Computed values

ThK₂SeS₂ [C2/m, no. 12], S-site F (F_S) | r²SCAN+rVV10 with HSE06 band edges (remark: further charges may be stable) | number of unpaired electrons per defect of charge +1 0.00 | number of unpaired electrons per defect of charge 0 1